First-principles data

According to r²SCAN, Sr3Al3Ge2 (Cmcm) has a distance to the convex hull of 59 meV atom⁻¹, an energy of cohesion of 3.47 eV per atom, a density of states at the Fermi level of 0.33 per eV per atom, an unrenormalized Sommerfeld coefficient γ0 of 6.16 mJ/(mol K²) and a theoretical density of 3.72 g/cm³.
At the r²SCAN level, BaNRhSi (P4/nmm) shows a distance to the convex hull of 0.0 meV atom⁻¹, an energy of cohesion of 5.34 eV per atom, a density of states at the Fermi level of 0.08 per eV per atom, an unrenormalized Sommerfeld coefficient γ0 of 0.80 mJ/(mol K²) and a theoretical density of 6.36 g/cm³.
According to r²SCAN, B2LaRhRu2 (Cmmm) has a distance to the convex hull of 28 meV atom⁻¹, an energy of cohesion of 6.29 eV per atom, a density of states at the Fermi level of 0.47 per eV per atom, an unrenormalized Sommerfeld coefficient γ0 of 6.66 mJ/(mol K²) and a theoretical density of 9.51 g/cm³.
At the r²SCAN level, Ru4Sc3W (R-3m) shows a distance to the convex hull of 0.0 meV atom⁻¹, an energy of cohesion of 6.20 eV per atom, a density of states at the Fermi level of 0.28 per eV per atom, an unrenormalized Sommerfeld coefficient γ0 of 5.20 mJ/(mol K²), a theoretical density of 9.47 g/cm³ and an E_form (SOC) of -0.540 eV per atom.
At the r²SCAN level, Gd3P4Pd7 (C2/m) shows a distance to the convex hull of 10 meV atom⁻¹, an energy of cohesion of 4.92 eV per atom, a density of states at the Fermi level of 0.55 per eV per atom, an unrenormalized Sommerfeld coefficient γ0 of 18.1 mJ/(mol K²) and a theoretical density of 9.43 g/cm³.
At the r²SCAN level, MgPPd6 (R-3) shows a distance to the convex hull of 82 meV atom⁻¹, an energy of cohesion of 4.16 eV per atom, a density of states at the Fermi level of 0.45 per eV per atom, an unrenormalized Sommerfeld coefficient γ0 of 8.56 mJ/(mol K²) and a theoretical density of 9.31 g/cm³.
According to r²SCAN, Sc5BeAl4 (P4/mmm) has a distance to the convex hull of 24 meV atom⁻¹, an energy of cohesion of 4.23 eV per atom, a density of states at the Fermi level of 0.37 per eV per atom, an unrenormalized Sommerfeld coefficient γ0 of 8.8 mJ/(mol K²) and a theoretical density of 3.06 g/cm³.
According to r²SCAN, Cu5Ga2Ir (Pbam) has a distance to the convex hull of 43 meV atom⁻¹, an energy of cohesion of 4.18 eV per atom, a density of states at the Fermi level of 0.31 per eV per atom, an unrenormalized Sommerfeld coefficient γ0 of 5.92 mJ/(mol K²), a theoretical density of 10.76 g/cm³ and an E_form (SOC) of -0.145 eV per atom.
According to r²SCAN, ordered Ba0.5Sr0.5AuGa (P-3m1) has a distance to the convex hull of 56 meV atom⁻¹, an energy of cohesion of 3.40 eV per atom, a density of states at the Fermi level of 0.81 per eV per atom, an unrenormalized Sommerfeld coefficient γ0 of 5.76 mJ/(mol K²), a theoretical density of 7.83 g/cm³ and an E_form (SOC) of -0.690 eV per atom.
According to r²SCAN, FeGeTi (Amm2) has a distance to the convex hull of 17 meV atom⁻¹, an energy of cohesion of 4.91 eV per atom, a density of states at the Fermi level of 0.51 per eV per atom, an unrenormalized Sommerfeld coefficient γ0 of 3.63 mJ/(mol K²) and a theoretical density of 6.93 g/cm³.
According to r2SCAN+U, BaMn2Am2O7 (I4/mmm) has a distance to the convex hull of 59 meV atom⁻¹, a density of states at the Fermi level of 0.23 per eV per atom, an unrenormalized Sommerfeld coefficient γ0 of 6.4 mJ/(mol K²), a theoretical density of 9.05 g/cm³ and an E_form (SOC) of -2.777 eV per atom.
According to r²SCAN, Mg2MnPt9 (P4/mmm) has a distance to the convex hull of 0.0 meV atom⁻¹, an energy of cohesion of 5.41 eV per atom, a density of states at the Fermi level of 0.79 per eV per atom, an unrenormalized Sommerfeld coefficient γ0 of 22.4 mJ/(mol K²), a theoretical density of 17.06 g/cm³ and an E_form (SOC) of -0.562 eV per atom.
At the r²SCAN level, Lu4Ru7Ge6 (Im-3m) shows a distance to the convex hull of 3 meV atom⁻¹, an energy of cohesion of 5.63 eV per atom, a density of states at the Fermi level of 0.67 per eV per atom, an unrenormalized Sommerfeld coefficient γ0 of 26.7 mJ/(mol K²) and a theoretical density of 10.95 g/cm³.
According to r²SCAN, C2FeY (Amm2) has a distance to the convex hull of 28 meV atom⁻¹, an energy of cohesion of 6.29 eV per atom, a density of states at the Fermi level of 0.04 per eV per atom, an unrenormalized Sommerfeld coefficient γ0 of 0.36 mJ/(mol K²) and a theoretical density of 5.63 g/cm³.
At the r²SCAN level, La6NiSn2 (P-62m) shows a distance to the convex hull of 27 meV atom⁻¹, an energy of cohesion of 4.41 eV per atom, a density of states at the Fermi level of 0.82 per eV per atom, an unrenormalized Sommerfeld coefficient γ0 of 17.46 mJ/(mol K²), a theoretical density of 6.66 g/cm³ and an E_form (SOC) of -0.549 eV per atom.
According to r²SCAN, MgPt2Zn2 (C2/m) has a distance to the convex hull of 66 meV atom⁻¹, an energy of cohesion of 3.81 eV per atom, a density of states at the Fermi level of 0.32 per eV per atom, an unrenormalized Sommerfeld coefficient γ0 of 3.75 mJ/(mol K²), a theoretical density of 12.21 g/cm³ and an E_form (SOC) of -0.577 eV per atom.
According to r²SCAN, La6CoSn2 (Fm-3m) has a distance to the convex hull of 10 meV atom⁻¹, an energy of cohesion of 4.39 eV per atom, a density of states at the Fermi level of 0.63 per eV per atom, an unrenormalized Sommerfeld coefficient γ0 of 13.41 mJ/(mol K²), a theoretical density of 6.73 g/cm³ and an E_form (SOC) of -0.517 eV per atom.
At the r2SCAN+rVV10 level, Br7IPu3 (Cm) shows a distance to the convex hull of 60 meV atom⁻¹, an energy of cohesion of 3.90 eV per atom, a density of states at the Fermi level of 0.85 per eV per atom, an unrenormalized Sommerfeld coefficient γ0 of 21.9 mJ/(mol K²), a theoretical density of 5.63 g/cm³ and an E_form (SOC) of -1.765 eV per atom.
According to r²SCAN, ordered SrPt2In1.5Ga0.5 (P-4m2) has a distance to the convex hull of 60 meV atom⁻¹, an energy of cohesion of 4.43 eV per atom, a density of states at the Fermi level of 0.44 per eV per atom, an unrenormalized Sommerfeld coefficient γ0 of 5.20 mJ/(mol K²), a theoretical density of 10.02 g/cm³ and an E_form (SOC) of -0.762 eV per atom.
At the r²SCAN level, Ir2MgRuY3Zn2 (Amm2) shows a distance to the convex hull of 37 meV atom⁻¹, an energy of cohesion of 4.76 eV per atom, a density of states at the Fermi level of 0.35 per eV per atom, an unrenormalized Sommerfeld coefficient γ0 of 7.47 mJ/(mol K²), a theoretical density of 8.67 g/cm³ and an E_form (SOC) of -0.568 eV per atom.
According to r²SCAN, NTa3Zn3 (Fd-3m) has a distance to the convex hull of 0.0 meV atom⁻¹, an energy of cohesion of 5.27 eV per atom, a density of states at the Fermi level of 0.52 per eV per atom, an unrenormalized Sommerfeld coefficient γ0 of 8.61 mJ/(mol K²), a theoretical density of 12.93 g/cm³ and an E_form (SOC) of -0.553 eV per atom.
According to r²SCAN, AcCs2F12Zn3 (R-3m) has a distance to the convex hull of 41 meV atom⁻¹, an energy of cohesion of 4.10 eV per atom, a density of states at the Fermi level of 0.41 per eV per atom, an unrenormalized Sommerfeld coefficient γ0 of 17.3 mJ/(mol K²), a theoretical density of 5.21 g/cm³ and an E_form (SOC) of -2.993 eV per atom.
At the r²SCAN level, B2NiRu2 (P4/mbm) shows a distance to the convex hull of 81 meV atom⁻¹, an energy of cohesion of 6.15 eV per atom, a density of states at the Fermi level of 0.61 per eV per atom, an unrenormalized Sommerfeld coefficient γ0 of 7.20 mJ/(mol K²) and a theoretical density of 9.74 g/cm³.
At the r²SCAN level, GaNbPd2 (P4/mmm) shows a distance to the convex hull of 74 meV atom⁻¹, an energy of cohesion of 4.83 eV per atom, a density of states at the Fermi level of 0.59 per eV per atom, an unrenormalized Sommerfeld coefficient γ0 of 5.56 mJ/(mol K²) and a theoretical density of 10.24 g/cm³.
According to r²SCAN, Al2PdPtSr (P4/nmm) has a distance to the convex hull of 0.0 meV atom⁻¹, an energy of cohesion of 4.70 eV per atom, a density of states at the Fermi level of 0.47 per eV per atom, an unrenormalized Sommerfeld coefficient γ0 of 5.50 mJ/(mol K²), a theoretical density of 7.43 g/cm³ and an E_form (SOC) of -0.940 eV per atom.
At the r²SCAN level, YRh2Al (Fm-3m) shows a distance to the convex hull of 97 meV atom⁻¹, an energy of cohesion of 5.57 eV per atom, a density of states at the Fermi level of 0.18 per eV per atom, an unrenormalized Sommerfeld coefficient γ0 of 1.68 mJ/(mol K²) and a theoretical density of 8.08 g/cm³.
According to r²SCAN, AgIr2Mg3 (P4/mmm) has a distance to the convex hull of 29 meV atom⁻¹, an energy of cohesion of 4.02 eV per atom, a density of states at the Fermi level of 0.28 per eV per atom, an unrenormalized Sommerfeld coefficient γ0 of 4.02 mJ/(mol K²), a theoretical density of 9.97 g/cm³ and an E_form (SOC) of -0.291 eV per atom.
At the r²SCAN level, Cd2Pr (P6/mmm) shows a distance to the convex hull of 0.0 meV atom⁻¹, a density of states at the Fermi level of 0.79 per eV per atom, an unrenormalized Sommerfeld coefficient γ0 of 5.58 mJ/(mol K²) and a theoretical density of 7.76 g/cm³.
At the r²SCAN level, BaPt5Si2 (Immm) shows a distance to the convex hull of 47 meV atom⁻¹, an energy of cohesion of 5.79 eV per atom, a density of states at the Fermi level of 0.37 per eV per atom, an unrenormalized Sommerfeld coefficient γ0 of 6.88 mJ/(mol K²), a theoretical density of 13.66 g/cm³ and an E_form (SOC) of -0.785 eV per atom.
According to r2SCAN+rVV10, La3NSe2 (C2/c) has a distance to the convex hull of 77 meV atom⁻¹, an energy of cohesion of 5.79 eV per atom, a density of states at the Fermi level of 0.42 per eV per atom, an unrenormalized Sommerfeld coefficient γ0 of 6.00 mJ/(mol K²) and a theoretical density of 6.61 g/cm³.
According to r²SCAN, Co5Ni (C2/m) has a distance to the convex hull of 24 meV atom⁻¹, an energy of cohesion of 4.70 eV per atom, a density of states at the Fermi level of 0.86 per eV per atom, an unrenormalized Sommerfeld coefficient γ0 of 12.18 mJ/(mol K²) and a theoretical density of 9.10 g/cm³.
At the r2SCAN+rVV10 level, Bi2La2PSc2 (I4/mmm) shows a distance to the convex hull of 98 meV atom⁻¹, an energy of cohesion of 4.81 eV per atom, a density of states at the Fermi level of 0.79 per eV per atom, an unrenormalized Sommerfeld coefficient γ0 of 13.09 mJ/(mol K²), a theoretical density of 6.81 g/cm³ and an E_form (SOC) of -1.145 eV per atom.